{"formula": "NO2", "sg": "Im-3, No. 204", "xc": "r2SCAN+D4", "volume of the unit cell [Å³]": 636.8, "number of formula units Z": 12}
{"formula": "WCrO6", "sg": "P4mm, No. 99", "xc": "DFT-PBE", "remark": "doubtful", "unit cell volume [Å³]": 113.3, "number of formula units Z": 1}
{"formula": "TiPtCu2", "sg": "I4/mmm, No. 139", "xc": "DFT-r2SCAN", "volume of the conventional unit cell [Å³]": 107.7, "number of formula units Z": 2}
{"formula": "V2MoO6", "sg": "P4_2/mnm, No. 136", "xc": "DFT-PBEsol", "conventional cell volume (18 atoms) [Å³]": 179.0}
{"formula": "TaGe", "sg": "F-43m, No. 216", "xc": "DFT (LDA)", "unit cell volume [Å³]": 187.8, "number of formula units Z": 4}
{"formula": "Nowotny chimney-ladder Rh17Ge22", "xc": "DFT-r2SCAN", "unit cell volume (156 atoms) [Å³]": 2491, "volume per atom [Å³]": 15.97}
{"formula": "RbRhSe2", "sg": "R-3m", "xc": "rev-vdW-DF2", "volume of the unit cell (hexagonal axes) [Å³]": 287.3, "number of atoms in the cell": 12, "volume per atom [Å³]": 23.94}
{"formula": "Cs2V3MoF12", "sg": "R-3m, No. 166", "xc": "r2SCAN+U", "cell volume (hexagonal axes) [Å³]": 900.7, "number of formula units Z": 3}
{"formula": "L12 Fe3Ge", "xc": "WC", "unit-cell volume (4 atoms) [Å³]": 46.72}
{"formula": "PtBr2Cl6", "sg": "C2/c", "xc": "r2SCAN+rVV10", "volume of the unit cell [Å³]": 951.8, "number of formula units Z": 4}
{"formula": "Ba2Eu2P2O", "sg": "I4/mmm, No. 139", "xc": "r2SCAN+rVV10", "conventional cell volume (14 atoms) [Å³]": 376.9}
{"formula": "HgGe4Te5", "sg": "P3m1", "xc": "r2SCAN+rVV10", "unit cell volume [Å³]": 282.1, "number of atoms in the cell": 10}
{"formula": "B1 BaSe", "xc": "r2SCAN-L", "conventional cell volume (8 atoms) [Å³]": 290.3}
{"formula": "ZrFe3Co3Ga6", "sg": "P-1, No. 2", "xc": "DFT-r2SCAN", "unit-cell volume (Z = 1) [Å³]": 177.1}
{"formula": "CuZnO2", "sg": "P4mm, No. 99", "xc": "DFT (LDA)", "conventional cell volume [Å³]": 43.83, "number of atoms in the cell": 4}
{"formula": "MnSnNP", "sg": "P3m1, No. 156", "xc": "MACE-MPA-0 (machine-learned potential)", "volume of the conventional unit cell [Å³]": 67.08, "number of atoms in the cell": 4, "volume per atom [Å³]": 16.77}